First-principles data

When Mn$_{5}$Ni$_{8}$Sn$_{3}$ in R$\bar{3}$m is calculated with DFT (r2SCAN), the magnetic moment per formula unit is 22.94 μB.

When LaOBr in P2$_{1}$3 is calculated with HSEsol, the net moment is 0.00 μB per formula unit.

We ran DFT (r2SCAN) on Fe7Ge in I4/mmm and found that its total magnetic moment is 18.59 μB per formula unit.

When Mg4VN4 in P-43m is calculated with r²SCAN+rVV10 (remark: another spin order may be lower), the total spin moment is 1.00 μB per formula unit.

We ran AM05 on Fe3Co4Ni2Si3 in P-3m1 (remark: another spin order may be lower) and found that its total magnetic moment is 13.24 μB per formula unit.

We ran MN15-L on Ti$_{3}$Mo in Fm$\bar{3}$m (remark: doubtful) and found that its magnetic moment is 4.29 μB/formula unit.

We ran HSE12s on Hf$_{3}$ZrCo$_{4}$Ni$_{4}$In$_{4}$ in P$\bar{4}$3m (remark: another spin order may be lower) and found that its net moment is 8.0 μB/formula unit.

When KIrP in P4/nmm is calculated with r²SCAN+rVV10, the total spin moment per formula unit is 0.00 μB.

We ran r²SCAN+rVV10 on Ni$_{3}$Pt$_{2}$Ag$_{2}$ in R$\bar{3}$m (remark: the magnetic order is undecided) and found that its total magnetic moment per formula unit is 0.00 μB.

We ran DFT (r2SCAN) on Cs$_{3}$MnBr$_{5}$ in Cmcm and found that its total spin moment per formula unit is 0.00 μB.

We ran r²SCAN+rVV10 on LiAlGeS$_{4}$ in I$\bar{4}$ and found that its magnetic moment per formula unit is 0.00 μB.

When Na$_{3}$Pd$_{4}$Sc$_{3}$Te$_{14}$ in R3m is calculated with r²SCAN+rVV10, the total spin moment is 0.00 μB per formula unit.

When Rb2KAgF6 in I4/m is calculated with DFT (r2SCAN), the magnetic moment is 0.00 μB/formula unit.

We ran vdW-DF2 on FePd$_{3}$ in P4/mmm (remark: not the ground state) and found that its total spin moment per formula unit is 3.88 μB.

We ran r²SCAN+rVV10 on ZnNiP$_{2}$S$_{6}$ in P2$_{1}$/c and found that its net moment is 0.00 μB per formula unit.

We ran DFT (r2SCAN) on Ce$_{2}$Ru$_{3}$Ir$_{3}$B$_{4}$ in P6/mmm and found that its magnetic moment is 1.31 μB/formula unit.

When Y$_{6}$VO$_{12}$ in R$\bar{3}$ is calculated with DFT (r2SCAN), the magnetic moment per formula unit is 1.00 μB.

We ran DFT (r2SCAN) on GaZr$_{4}$N$_{3}$ in P6$_{3}$/mmc and found that its magnetic moment is 0.00 μB/formula unit.

When MgZn$_{3}$V$_{2}$O$_{8}$ in R$\bar{3}$m is calculated with BEEF-vdW (remark: another spin order may be lower), the magnetic moment per formula unit is 2.00 μB.

We ran DFT (r2SCAN) on CuVTe$_{2}$ in P2$_{1}$/m and found that its magnetic moment is 2.01 μB per formula unit.

We ran DFT (r2SCAN) on WReSi$_{4}$ in P4/mmm and found that its net magnetic moment is 0.00 μB per formula unit.

When LiCuMgS$_{2}$ in P$\bar{3}$m1 is calculated with r²SCANh, the total spin moment is 0.00 μB/formula unit.

When BaMnF$_{6}$ in R$\bar{3}$m is calculated with r²SCAN+U, the magnetic moment is 3.00 μB/formula unit.

When AgNbF$_{6}$ in R$\bar{3}$ is calculated with r²SCAN+U, the magnetic moment is 0.00 μB/formula unit.

When Fe$_{3}$Pd$_{12}$Zn in P4/mmm is calculated with DFT (r2SCAN), the total magnetic moment is 13.74 μB per formula unit.

When TaV$_{2}$MoSe$_{6}$ in R3 is calculated with DFT-PBEsol (remark: doubtful: the smearing may have much effect on the result; another spin order may be lower), the total spin moment per formula unit is 2.66 μB.

We ran DFT (r2SCAN) on Ni$_{5}$Rh$_{2}$Zn in Fmmm and found that its total spin moment is 4.97 μB/formula unit.

We ran DFT (r2SCAN) on Fe$_{3}$Al$_{2}$B$_{2}$ in Cmmm (remark: the magnetic order is undecided) and found that its magnetic moment is 0.00 μB per formula unit.

When MnHf2S4 in C2/m is calculated with DFT (r2SCAN), the magnetic moment per formula unit is 0.00 μB.

When ScOCl in P4/nmm is calculated with rev-vdW-DF2, the magnetic moment per formula unit is 0.00 μB.

When Ti$_{7}$SnO$_{16}$ in P1 is calculated with r²SCANh, the net moment is 0.00 μB/formula unit.

We ran N12 on ZnNi2V2O8 in Cmce (remark: another spin order may be lower) and found that its total magnetic moment is 4.00 μB/formula unit.